Y₂Pt₃AgSn₄ in No. 115; DFT-r2SCAN; interband ε2 (3 eV): 12; interband ε2 (5 eV): 7.0